Calculated properties

compound & space group & functional & result \\
\hline
Ba$_2$CaPuO$_6$ & No. 12 & r2SCAN+U & occupation n_5p per Ba atom 5.9; occupied Ba 5p band center relative to the valence band maximum -11.50 eV; occupation n_6d per Pu atom 1.7; occupied Pu 6d band center relative to the valence band maximum -3.54 eV; occupation n_5f per Pu atom 4.7; occupied Pu 5f band center relative to the valence band maximum -2.17 eV \\
K$_4$Cu$_3$(HAsO$_4$)$_2$(AsO$_4$)$_2$ & No. 14 & r2SCAN+U & occupation n_3p per K atom 6.0; occupied K 3p band center relative to the valence band maximum -11.30 eV; occupation n_3d per Cu atom 9.2; occupied Cu 3d band center relative to the valence band maximum -3.01 eV; occupation n_1s per H atom 0.4; occupied H 1s band center relative to the valence band maximum -6.96 eV \\
K$_5$AmTaP$_4$ & No. 9 & r2SCAN+rVV10 & occupation n_3p per K atom 6.0; occupied K 3p band center relative to the valence band maximum -15.26 eV; occupation n_6d per Am atom 1.7; occupation n_5f per Am atom 6.9; occupied Am 5f band center relative to the valence band maximum -0.20 eV; occupation n_5d per Ta atom 3.8 \\
KTlRuO$_4$ & No. 2 & r2SCAN+rVV10 & occupation n_3p per K atom 5.9; occupied K 3p band center relative to the valence band maximum -12.67 eV; occupation n_6s per Tl atom 1.7; occupied Tl 6s band center relative to the valence band maximum -3.95 eV; occupation n_6p per Tl atom 0.6; occupied Tl 6p band center relative to the valence band maximum -3.93 eV \\
YBi$_{15}$O$_{24}$ & No. 6 & r2SCAN & occupation n_2p per O atom 5.0; occupied O 2p band center relative to the valence band maximum -2.26 eV \\
Mg2Au & P-62m & r2SCAN & occupation n_5d per Au atom 9.8; centre of gravity of the occupied Au 5d states with respect to the Fermi energy -5.24 eV \\
Li6ReO6 & P-1 & r2SCAN & occupation n_5d per Re atom 4.1; occupied Re 5d band center relative to the valence band maximum -6.41 eV; occupation n_2p per O atom 5.1; occupied O 2p band center relative to the valence band maximum -4.45 eV \\
Pd$_2$TeSe$_3$ & No. 12 & r2SCAN+rVV10 & occupation n_4p per Se atom 4.3; centre of gravity of the occupied Se 4p states with respect to the Fermi energy -3.52 eV \\
Pb$_2$U$_3$Se$_8$ & No. 12 & r2SCAN+rVV10 & occupation n_4p per Se atom 4.4; centre of gravity of the occupied Se 4p states with respect to the Fermi energy -2.72 eV \\
Na$_2$Dy$_2$B$_2$TeO$_{10}$ & No. 14 & r2SCAN & occupation n_5p per Te atom 1.3; occupied Te 5p band center relative to the valence band maximum -5.47 eV; occupation n_2p per O atom 5.0; occupied O 2p band center relative to the valence band maximum -2.29 eV \\
Y$_2$Rh$_3$Si$_5$ & No. 72 & r2SCAN & occupation n_4d per Y atom 2.2; centre of gravity of the occupied Y 4d states with respect to the Fermi energy -2.90 eV; occupation n_4d per Rh atom 8.4; centre of gravity of the occupied Rh 4d states with respect to the Fermi energy -3.48 eV; occupation n_3p per Si atom 2.8; centre of gravity of the occupied Si 3p states with respect to the Fermi energy -4.01 eV \\
C$_{24}$H$_{20}$BCs & No. 121 & r2SCAN+rVV10 & occupation n_1s per H atom 0.7; occupied H 1s band center relative to the valence band maximum -5.28 eV \\